Calculated properties

compound & symmetry & system & functional & result \\
\hline
Cu$_2$Ti$_2$GeO$_8$ & C2/m & - & derived from displacements and Berry phases for the dielectric response (r2SCAN+U) & ω$_{min}$ of the polar optical modes 141 cm⁻¹ \\
Cs$_2$KSnBr$_6$ & I4/m & - & r2SCAN+rVV10 & energy above hull (E$_{hull}$) 67 meV atom⁻¹; cohesive energy per atom 3.01 eV per atom; theoretical density 3.90 g cm⁻³; formation energy with SOC -1.526 eV per atom \\
Sc5HfN5 & C2/m & N migration by the vacancy mechanism, path: the easiest that leads in all three directions & r2SCAN on a learned potential's paths & migration energy for three-dimensional diffusion 4.39 eV \\
VCrRh6 & P-6m2 & - & r2SCAN & minimum Cr–Rh interatomic distance 2.63 angstrom; minimum V–Rh interatomic distance 2.64 angstrom \\
La$_4$As$_2$O$_4$S$_5$ & P1 & - & r2SCAN & n(La 5d) per atom summed over filled states 1.2; DOS-weighted average of E − E$_{VBM}$ over occupied La 5d states -3.02 eV; n(La 4f) per atom summed over filled states 0.2; DOS-weighted average of E − E$_{VBM}$ over occupied La 4f states -2.23 eV; n(As 4s) per atom summed over filled states 1.7; DOS-weighted average of E − E$_{VBM}$ over occupied As 4s states -10.45 eV \\
BiGaRh$_2$S$_6$ & P2$_1$/m & conduction electrons & HSE06+SOC & thermopower S with 1e+18 carriers/cm³ at 900 K -729 uV/K; thermopower S with 1e+19 carriers/cm³ at 900 K -533 uV/K; thermopower S with 1e+20 carriers/cm³ at 900 K -335 uV/K; thermopower S with 1e+21 carriers/cm³ at 900 K -142 uV/K \\
MgCuSn & P6$_3$mc & - & r2SCAN & Cu 3d partial density of states at the Fermi level per eV per Cu atom 0.13; Sn 5s partial density of states at the Fermi level per eV per Sn atom 0.031; Sn 5p partial density of states at the Fermi level per eV per Sn atom 0.97 \\
K4Np3PuS8 & R-3m & - & r2SCAN+rVV10 & depth of the opposite-spin VBM below the overall VBM 2.34 eV; CBM offset between the two spin channels 0.68 eV \\